Computed values

* monoclinic Rb$_3$K$_2$NpO$_6$ (C2/m): DFT-r2SCAN energy separation ΔE to the next valence band 0.00 eV
* orthorhombic CuS$_3$Br (Pmna): DFT-r2SCAN energy separation ΔE to the next valence band 0.00 eV
* orthorhombic Sn$_4$Te$_3$S (Pmn2$_1$): r2SCAN+rVV10 energy separation ΔE to the next valence band 0.00 eV
* CsCl-type RbI (Pm-3m): r2SCAN+rVV10 energy separation ΔE to the next valence band 1.02 eV
* monoclinic NaZnInCl$_4$ (P2$_1$/m): r2SCAN+rVV10 energy separation ΔE to the next valence band 0.00 eV
* rhombohedral Rb$_2$SrAg$_2$H$_6$ (R-3m): DFT-r2SCAN energy separation ΔE to the next valence band 0.00 eV
* hexagonal Sr$_3$AlN$_3$ (P6$_3$/m): DFT-r2SCAN energy separation ΔE to the next valence band 0.00 eV
* trigonal RaB$_{12}$H$_{12}$ (P31c): DFT-r2SCAN energy separation ΔE to the next valence band 0.00 eV
* B3 aluminium antimonide: r2SCAN+rVV10 energy separation ΔE to the next valence band 0.00 eV
* KInTi2O6 (C2/c): DFT-r2SCAN energy separation ΔE to the next valence band 0.00 eV
* monoclinic C$_{12}$H$_8$Cl$_4$N$_2$ (C2/c): r2SCAN+rVV10 energy separation ΔE to the next valence band 0.00 eV
* SrLa3VO8 (Cmcm): DFT-r2SCAN energy separation ΔE to the next valence band 0.00 eV
* rhombohedral BiCuS$_2$ (R-3m): r2SCAN+rVV10 energy separation ΔE to the next valence band 0.41 eV
* K2UZrO6 (Fm-3m): DFT-r2SCAN energy separation ΔE to the next valence band 0.00 eV
* monoclinic C$_2$H$_7$NS (Cc): r2SCAN+rVV10 energy separation ΔE to the next valence band 0.16 eV
* monoclinic C$_{14}$H$_8$N$_2$O$_2$ (P2$_1$/c): r2SCAN+rVV10 energy separation ΔE to the next valence band 0.00 eV
* triclinic C$_8$H$_{10}$O$_4$ (P-1): r2SCAN+rVV10 energy separation ΔE to the next valence band 0.10 eV
* gamma-sodium fluoroberyllate (Pnma): DFT-r2SCAN energy separation ΔE to the next valence band 0.00 eV
* orthorhombic C$_4$H$_5$N$_3$ (Cmc2$_1$): r2SCAN+rVV10 energy separation ΔE to the next valence band 0.00 eV
* orthorhombic FrY$_2$CuS$_4$ (Cmcm): DFT-r2SCAN energy separation ΔE to the next valence band 0.00 eV
* orthorhombic Ba$_3$AsP (Cmmm): r2SCAN+rVV10 energy separation ΔE to the next valence band 0.15 eV
* orthorhombic In$_2$AlN$_3$ (Cmc2$_1$): DFT-r2SCAN energy separation ΔE to the next valence band 0.00 eV
* RbTlGeSe2S (C2/m): r2SCAN+rVV10 energy separation ΔE to the next valence band 0.05 eV
* tetragonal Ra$_2$HfSe$_4$ (I4/mmm): r2SCAN+rVV10 energy separation ΔE to the next valence band 0.00 eV